Calculated properties

| Compound | Space group | System | Theory | Result | experimental value |
|---|---|---|---|---|---|
| Na₃AgO (sodium silver oxide) | No. 221 | - | r2SCAN meta-GGA | hole mass (harmonic mean over directions) 0.331 m_e | - |
| YAgS₂ (yttrium silver sulfide) | No. 109 | - | r2SCAN+rVV10 | formation energy -1.55 eV per atom | - |
| alpha-stannous selenide | No. 62 | - | r2SCAN+rVV10 | density 6.10 g/cm³; energy above competing phases 5 meV/atom; cohesive energy 3.56 eV/atom | density = 6.179 g/cm³, cohesive energy = 619 kJ/mol (heats of formation) |
| SrNb₂O₄ (strontium niobium oxide) | No. 57 | - | HSE06 hybrid DFT | calculated least direct gap 2.22 eV | - |
| BeZnS₂ (beryllium zinc sulfide) | No. 156 | +2% uniaxial strain along [0001] | r2SCAN meta-GGA | hole mass (harmonic mean over directions) 0.562 m_e | - |
| ordered Hg₀.₂₅Zn₀.₇₅Se | No. 25 | - | r2SCAN+rVV10 | density-of-states mass of the electrons 0.10 mₑ; electron mass in the lightest direction 0.09 mₑ; electron mass in the heaviest direction 0.11 mₑ; electrons' distance to the next band at their edge 2.00 eV; density-of-states mass of the holes 1.25 mₑ; hole mass in the lightest direction 0.24 mₑ | - |
| NaSrAu2P2 | P-3m1 | - | DFT (PBEsol) | phonon-limited resistivity at 300 K 17.7 μΩ cm | - |
| orthorhombic rubidium perchlorate | - | - | r2SCAN meta-GGA | density 3.07 g/cm³; energy above competing phases 18 meV/atom; cohesive energy 2.98 eV/atom | density = 3.01 g/cm³ |
| Si: the Si(001) surface with 2 N, 1 O and 1 H added, and 1 Si removed, structure 59870a | - | - | PBEsol | energy from the start 0.26 eV | - |
| Mo₂SeI₂ | No. 1 | - | HSE06 hybrid DFT | calculated least direct gap 1.93 eV | - |
| zinc blende ZnSe | - | -1.5% biaxial strain in the (110) plane | DFT (PBE) | energy relative to the unstrained cell 3.749 meV/atom; mean in-plane stress, positive in tension -1.696 GPa | - |
| Y-Zn compound YZn₅ | No. 191 | - | DFT (PBEsol) | bulk modulus 94 GPa | - |